Simulation summary

With r²SCAN, we obtain for Ruddlesden-Popper Ba2ZrO4 (space group I4/mmm) a magnetic moment of 0.00 μB per formula unit.
Calculations on CsTmS₂ (space group #166) with GGA-PBEsol (remark: other calculations of this phase find no net moment) yield a total spin moment per formula unit of 2.00 μB.
Calculations on SrTaN₂ (space group #166) with r²SCAN yield a magnetic moment of 0.00 μB/formula unit.
Calculations on tetragonal double perovskite Cs₂AgAuCl₆ with r2SCAN+rVV10 yield a magnetic moment of 0.00 μB per formula unit.
Calculations on Cu₂RuO₄ (space group #2) with r²SCAN yield a magnetic moment per formula unit of 0.00 μB.
Calculations on AgMg₂ScS₄ (space group #65) with r²SCAN yield a total magnetic moment per formula unit of 0.00 Bohr magnetons.
With r2SCAN+rVV10, we obtain for LiZn₈Be₆AlS₁₆ (space group #1) a net magnetisation of 0.00 μB per formula unit.
With r2SCANh, we obtain for Cu₁₅PdGa₁₆Se₁₆S₁₅I (space group #1) a magnetic moment per formula unit of 0.00 μB.
With r²SCAN, we obtain for MgMnGe (space group #129) a total spin moment of 0.00 μB/formula unit.
With r2SCAN+U, we obtain for Ni₂WO₅ (space group #99) a net magnetic moment of 0.00 μB per formula unit.
Calculations on monoclinic CuF₂ with r2SCAN+rVV10 yield a magnetic moment of 0.00 μB/formula unit.
Calculations on K₂NiCl₆ (space group #225) with r2SCAN+rVV10 yield a net magnetic moment of 0.00 μB/formula unit.
Calculations on double perovskite Ba₂ScSbO₆ with r²SCAN yield a magnetic moment per formula unit of 0.00 μB.
With r2SCAN+rVV10, we obtain for LaInAs₂ (space group #156) a total spin moment of 0.00 μB per formula unit.
With r²SCAN, we obtain for NaInBi₂ (space group #123) a total spin moment of 0.00 μB per formula unit.
Calculations on SrAlSi₅O₂N₇ (space group #1) with r²SCAN yield a total spin moment of 0.00 μB/formula unit.